Computed values

Compound & Space group & Method & Result \\
\hline
LuNiSi3 & Cmmm & r²SCAN & Bader partial charge averaged over Lu sites 1.64 e; Bader partial charge averaged over Ni sites -1.12 e; Bader partial charge averaged over Si sites -0.17 e \\
Ba2Pd4As3P & P-4m2 & r²SCAN & Bader partial charge averaged over Ba sites 1.30 e; Bader partial charge averaged over Pd sites -0.28 e; Bader partial charge averaged over As sites -0.35 e; Bader partial charge averaged over P sites -0.42 e \\
HfZrCSe & P$\bar{6}$m2 & r²SCAN & Bader partial charge averaged over Hf sites 1.83 e; Bader partial charge averaged over Zr sites 1.74 e; Bader partial charge averaged over C sites -2.26 e; Bader partial charge averaged over Se sites -1.31 e \\
CaLa5N6 & C2/m & r²SCAN & Bader partial charge averaged over Ca sites 1.47 e; Bader partial charge averaged over La sites 1.81 e; Bader partial charge averaged over N sites -1.76 e \\